- SrAlSiO4F (#15): r2SCAN highest zone-centre vibration of the computed cell 942.5 cm⁻¹
- Pd2NiSn (P4/mmm): HSE06 lowest optical phonon at the zone centre (negative if imaginary) 107.8 cm⁻¹
- LiRhO2 (Fd-3m): r2SCAN shifted to the HSE06 gap onset of direct absorption at 10 per μm 3.59 eV, direct absorption at 589 nm 0.00 per μm, efficiency of an ideal solar cell 0.5 μm thick by direct absorption 1.3 %
- CrSnSe3 (#11): r2SCAN+rVV10 rms displacement along one axis at 298 K (Cr) 0.088 Å, rms displacement along one axis at 298 K (Sn) 0.108 Å, rms displacement along one axis at 298 K (Se) 0.098 Å